Calculated properties

Cd8Zn3IrTe12 (space group P1) | r²SCAN+rVV10 | cell volume V: 772.3 Å³ | number of formula units Z: 1
cubic Ca2AlNbO6 (space group Fm-3m) | LDA | cell volume V (40 atoms): 435.0 Å³ | volume per atom: 10.87 Å³
CuNiSn4 (space group R-3m) | BEEF-vdW | cell volume V (hexagonal axes): 403.3 Å³ | number of formula units Z: 3
orthorhombic Re3Co3Pt2 (space group Amm2) | PBEsol | cell volume V (16 atoms): 211.1 Å³ | volume per atom: 13.20 Å³
rhombohedral Mn2Co4AlGe (space group R-3m) | r²SCAN | cell volume V (hexagonal axes, Z = 3): 273.8 Å³
tetragonal TiRuCN (space group I-4m2) | SCAN | cell volume V (16 atoms): 156.2 Å³
Cr2B3 (space group Cmcm) | PBEsol | cell volume V (Z = 4): 153.0 Å³ | volume per atom: 7.650 Å³
PtRuPd2Ni2Si3 (space group Amm2) | PBEsol | cell volume V: 231.9 Å³ | number of formula units Z: 2
B2 CoAl (space group Pm-3m) | LAK | cell volume V: 23.08 Å³ | number of atoms in the cell: 2
cubic MoCo4Pt (space group F-43m) | MACE-MPA-0 (machine-learned potential) | cell volume V: 289.2 Å³ | number of formula units Z: 4 | volume per atom: 12.05 Å³
monoclinic Sc4SbTeSeS (space group P2/m) | PBEsol | cell volume V: 169.7 Å³ | number of atoms in the cell: 8
Cr3Si-type Nb3Rh | r²SCAN | cell volume V (Z = 2): 136.2 Å³
orthorhombic Li3Bi (space group Immm) | PBEsol | cell volume V (Z = 2): 146.7 Å³
rock-salt ZrC | r²SCAN | cell volume V: 104.6 Å³ | number of atoms in the cell: 8
Ba3AgFe2O9 (space group P-3m1) | r²SCAN+U | cell volume V: 194.2 Å³ | number of atoms in the cell: 15
Au2PdInSb (space group P3m1) | PBEsol | cell volume V: 105.8 Å³ | number of atoms in the cell: 5
orthorhombic ScCuRhSi2 (space group F222) | HSE06 | cell volume V (20 atoms): 298.8 Å³
monoclinic NiFe (space group C2/m) | PBE | cell volume V: 90.86 Å³ | number of formula units Z: 4 | volume per atom: 11.36 Å³
Yb5Ge3 (space group P63/mcm) | r²SCAN | cell volume V (Z = 2): 413.0 Å³
hexagonal IrCu (space group P-6m2) | PBE | cell volume V: 27.10 Å³ | number of atoms in the cell: 2 | volume per atom: 13.55 Å³
Fe2GaGe (space group I4/mmm) | r²SCAN | cell volume V: 104.4 Å³ | number of atoms in the cell: 8
Na2NiAs2 (space group Cmcm) | MACE-MPA-0 (machine-learned potential) | cell volume V: 442.1 Å³ | number of atoms in the cell: 20
rhombohedral SrTiO3 (space group R-3c) | r²SCAN | cell volume V (hexagonal axes, 30 atoms): 357.5 Å³
trigonal ordered Sr0.25Ca0.75Mg2 (space group P3m1) | PET-MAD-S 1.6 (machine-learned potential) | cell volume V: 354.2 Å³ | number of atoms in the cell: 12